Calculated properties

| formula | symmetry | theory | result |
|---|---|---|---|
| Pb<sub>3</sub>C<sub>2</sub>Ge | P2<sub>1</sub>, #4 | PET-MAD-S 1.6 (machine-learned potential) | conventional cell volume 272.7 Å³; number of atoms in the cell 12 |
| Al2PAs | I-42d | DFT-r2SCAN | cell volume V (16 atoms) 346.1 Å³ |
| LiMg<sub>14</sub>Sn | Amm2, #38 | SevenNet-0 (machine-learned potential) | cell volume 724.7 Å³; number of formula units Z 2; volume per atom 22.65 Å³ |
| ordered Sn<sub>0.2</sub>Si<sub>0.8</sub>C | R3m, #160 | DFT-PBEsol | volume of the conventional unit cell (hexagonal axes, 30 atoms) 342.9 Å³ |
| Sc<sub>2</sub>CuAgSe<sub>4</sub> | Cm, #8 | DFT-PBEsol | unit cell volume 339.2 Å³; number of atoms in the cell 16 |
| ordered Ge<sub>1.5</sub>Si<sub>1.5</sub>N<sub>4</sub> | C2, #5 | DFT-PBEsol | volume of the conventional unit cell 292.0 Å³; number of atoms in the cell 28 |
| TlPt<sub>2</sub>S<sub>3</sub> | P-3m1, #164 | r2SCAN+rVV10 | unit cell volume (12 atoms) 255.4 Å³ |
| AlPoI | Pnma, #62 | r2SCAN+rVV10 | conventional cell volume 447.2 Å³; number of formula units Z 4 |
| Ba3Sc2UO9 | P-3m1 | DFT-r2SCAN | cell volume V 224.2 Å³; number of atoms in the cell 15 |
| HfReS2Se2 | P3m1 | PBE+D3(BJ) | cell volume V (Z = 1) 122.9 Å³ |
| Th<sub>6</sub>AsS<sub>4</sub> | C2/m, #12 | DFT-r2SCAN | volume of the conventional unit cell (Z = 2) 567.8 Å³; volume per atom 25.81 Å³ |
| ThCr2Si2-type BaRu<sub>2</sub>As<sub>2</sub> | - | DFT-r2SCAN | volume of the conventional unit cell 214.8 Å³; number of formula units Z 2 |
| Ti5NbPt2 | P-4m2 | DFT-r2SCAN | unit-cell volume (8 atoms) 129.1 Å³ |
| KScHf<sub>2</sub>O<sub>6</sub> | Amm2, #38 | DFT-r2SCAN | volume of the unit cell (Z = 2) 272.5 Å³; volume per atom 13.63 Å³ |
| Ta2NbN3 | P-6m2 | DFT-PBE | unit cell volume (Z = 1) 65.11 Å³ |
| MgFe<sub>3</sub>Cu<sub>2</sub>Al<sub>4</sub> | P4/mmm, #123 | r2SCAN+rVV10 | cell volume V 256.2 Å³; number of atoms in the cell 20 |